DFT results

rev-vdW-DF2 gives GeH4 (Cmcm, no. 63) a unit cell volume (Z = 4) of 176.4 Å³.